Compound; Space group; System; Method; Remark; Formation energy with Fermi level in mid gap [eV]
3C-gallium phosphide; -; H interstitial (Hᵢ), in the growth that favours it most; r2SCAN with HSE06 band edges; -; 2.30
AgCuZnSnSe₄; I4̄; Ni dopant on a Sn site (NiSn), in the growth that favours it most; r2SCAN+rVV10 with HSE06 band edges; further charges may be stable; 1.16
Sr₂YAg₅S₆; C2/m; Ag-on-Sr antisite defect (AgSr), in the growth that favours it most; r2SCAN with HSE06 band edges; further charges may be stable; 0.33
Ca₂ZnN₂; I4/mmm; Al dopant on a Zn site (AlZn), in the growth that favours it most; r2SCAN with HSE06 band edges; -; 1.46
strontianite (strontium carbonate); Pnma; S dopant on an O site (SO), site 4c at 0.1 0.25 0.59, in the growth that favours it most; r2SCAN with HSE06 band edges; further charges may be stable; 1.11
Cs₂NaErCl₆; Fm3̄m; Er monovacancy (VEr), in the growth that favours it most; r2SCAN+rVV10 with HSE06 band edges; further charges may be stable; 1.52
BaThBr6; Pmma; interstitial Ba, in the growth that favours it most; r2SCAN+rVV10 with HSE06 band edges; further charges may be stable; 0.27
orthorhombic yttrium cobaltite; -; Hf dopant on an Y site (HfY), in equilibrium with the phases into which the crystal would decompose; r2SCAN with HSE06 band edges; -; 0.20
In₃AsP₂; Cc; P monovacancy (VP), site 4a at 0.38 0.42 0.13, in the growth that favours it most; r2SCAN+rVV10 with HSE06 band edges; further charges may be stable; 1.85
PrErH₂Cl₄; P6̄m2; Zr dopant on an Er site (ZrEr), in equilibrium with the phases into which the crystal would decompose; r2SCAN+rVV10 with HSE06 band edges; -; 1.42
A-type dysprosia; -; C dopant on an O site (CO), site 1a at 0 0 0, in the growth that favours it most; r2SCAN with HSE06 band edges; further charges may be stable; 2.84
Ruddlesden-Popper Ca₃Ti₂O₇; -; Ca self-interstitial (Caᵢ), in the growth that favours it most; r2SCAN with HSE06 band edges; further charges may be stable; -0.38
digallium pentatelluride (Ga₂Te₅); I4/m; Te monovacancy (VTe), site 2a at 0 0 0, in the growth that favours it most; r2SCAN+rVV10 with HSE06 band edges; -; 1.02
BaSc₂Si₃O₁₀; P2₁/m; Zr dopant on a Sc site (ZrSc), in the growth that favours it most; r2SCAN with HSE06 band edges; -; -0.52
TmPtSb; F4̄3m; Ge dopant on a Sb site (GeSb), in the growth that favours it most; r2SCAN with HSE06 band edges; -; 0.06
SrCa₄O₅; C2/m; Ca self-interstitial (Caᵢ), in the growth that favours it most; r2SCAN with HSE06 band edges; -; 3.48
2H-silver cobalt oxide; -; Ni dopant on a Co site (NiCo), in the growth that favours it most; r2SCAN with HSE06 band edges; -; 0.29
Bi2O2Se; C2/c; Se on Bi's site, in the growth that favours it most; r2SCAN+rVV10 with HSE06 band edges; -; 1.27
antifluorite Mg2Ge; Fm-3m; Al on Mg's site, in the growth that favours it most; r2SCAN with HSE06 band edges; -; 0.29
cubic ZnIn2S4; Fd-3m; F on S's site, in the growth that favours it most; r2SCAN with HSE06 band edges; -; -0.08
kieserite (MgSO₄·H₂O); -; H self-interstitial (Hᵢ), in the growth that favours it most; r2SCAN with HSE06 band edges; -; 2.10
CoAs2; P21/c; S on As's site, site 4e at 0.16 0.13 0.83, in the growth that favours it most; r2SCAN with HSE06 band edges; -; 0.14
P₂TeS₆; R3; H interstitial (Hᵢ), in the growth that favours it most; r2SCAN+rVV10 with HSE06 band edges; further charges may be stable; 1.03
3R-LaCuO₂; -; O monovacancy (VO), in the growth that favours it most; r2SCAN with HSE06 band edges; further charges may be stable; 3.70
CdIn₄P₄Se; R3m; H interstitial (Hᵢ), in the growth that favours it most; r2SCAN+rVV10 with HSE06 band edges; further charges may be stable; 1.27
w-aluminum nitride; -; Ti interstitial (Tiᵢ), in the growth that favours it most; r2SCAN with HSE06 band edges; -; 6.78
rubidium dihydrogen phosphite (RbH₂PO₃); P2₁/c; Ba dopant on a Rb site (BaRb), site 4e at 0.05 0.02 0.23, in equilibrium with the phases into which the crystal would decompose; r2SCAN with HSE06 band edges; -; 0.74
Au₂O(SeO₃)₂; Pba2; C dopant on an O site (CO), site 2a at 0 0 0.69, in equilibrium with the phases into which the crystal would decompose; r2SCAN+rVV10 with HSE06 band edges; further charges may be stable; 4.26
Cd4ZnSe5; R3m; Dy on Cd's site, site 3a at 0 0 0, in the growth that favours it most; r2SCAN+rVV10 with HSE06 band edges; -; 0.44
Rb₂Sb₂Se₃S; P1; F dopant on a Se site (FSe), site 1a at 0.8 0.63 0.46, in the growth that favours it most; r2SCAN+rVV10 with HSE06 band edges; -; 0.69
Cu₂MgSnTe₄; I4̄; Zn dopant on a Cu site (ZnCu), site 2a at 0 0 0, in the growth that favours it most; r2SCAN+rVV10 with HSE06 band edges; -; 0.30
GeAsSe; C2/m; I dopant on a Se site (ISe), in the growth that favours it most; r2SCAN+rVV10 with HSE06 band edges; further charges may be stable; 1.68